Simulation summary

Q: What does r2SCAN meta-GGA give for ZnPt2Ba2 in Immm?
A: The wavelength (dip in reflectance) is 390 nm and the reflectance (dip in reflectance) is 39 %.

Task: estimate the GW (G0W0 from r2SCAN) result for Ga2Cu2Te3Se in C2.
Answer: quasiparticle weight at valence top 0.72 and quasiparticle weight at conduction bottom 0.77